Task: estimate the PBEsol result for CaCd2ZnTe4 (R3m).
Answer: volume per atom 34.4 Å³/atom

Q: What does PET-OMat-S (machine-learned potential) give for Au1 Hf3 Pt2 (P4/mmm)?
A: The volume per atom is 18.8 Å³/atom.

Task: estimate the r2SCAN+D3(BJ) result for I3 Sc1 (P63/m) (initially P63/m).
Answer: volume per atom 41.8 Å³/atom

Task: estimate the r2SCANh result for Ag3 Cs6 Sb1 Ta2 Te12 (Fddd).
Answer: volume per atom 42.6 Å³/atom